Simulation summary

Co3LaGe2 (P63/mmc, hexagonal) by r2SCAN meta-GGA => resistivity times mean free path along worst axis 38.8 ×10⁻¹⁶ Ω m²
Y2CaO4 (Cmcm, orthorhombic), point defect Mg_Y by r²SCAN with HSE06 band edges => transition level above valence band (0/-1) 1.16 eV, transition level below conduction band (0/-1) 3.56 eV
K2CsAsF6 (P21/c, monoclinic) by HSE06 hybrid DFT => calculated least direct gap 5.79 eV, calculated band gap with spin-orbit coupling 5.77 eV
KCl(100)/Rb2CaH4(001) by r²SCAN+rVV10 with HSE06 band edges => valence offset (film less substrate) -1.79 eV, conduction offset (film less substrate) 0.379 eV
SnMg (Pm-3m, cubic) by r2SCAN meta-GGA => volume 24 Å³/atom
V4SiC2P (P-6m2, hexagonal) by r2SCAN meta-GGA => permittivity at 633 nm (ε1) -0.25, permittivity at 633 nm (ε2) 20
AlHf2 (I4/mcm, tetragonal) by r2SCAN meta-GGA => shear modulus 60.9 GPa, Young's modulus 156 GPa, Poisson ratio 0.28, density 10.5 g/cm³, hydrostatic bulk modulus 116 GPa, universal anisotropy index 0.58; vs observed: density 10.283 g/cm³ (X-ray)
Ta5Si3N (P63/mcm, hexagonal) by r2SCAN meta-GGA => volume 14 Å³/atom
MnK2S2 (Ibam, orthorhombic), +1.5% strain applied along the [100] axis by r2SCAN meta-GGA => net moment 1.0 μB/atom
Pd2Ca2Ge3 (Cmcm, orthorhombic) by r2SCAN meta-GGA => energy of formation -0.7 eV/atom
P2S3 (Pnma, orthorhombic) by PET-OMAD-S+D3(BJ) (machine-learned potential) => bulk modulus 30 GPa
SrBa2Te3 (P-3m1, trigonal), at T = 300 K by r²SCAN+rVV10 => median free path (heat carriers) 30 nm, median speed (heat carriers) 1.7 km/s, median lifetime (heat carriers) 16 ps